DFT results

BaSrAgBi (F-43m); r2SCAN+rVV10 shifted to the HSE06 gap; direct absorption at 589 nm 23 per μm; efficiency of an ideal solar cell 0.5 μm thick by direct absorption 1.8 %
magnesium zinc selenide (MgZn3Se4) (#215); r2SCAN shifted to the HSE06 gap; direct absorption at 589 nm 0.00 per μm; efficiency of an ideal solar cell 0.5 μm thick by direct absorption 9.2 %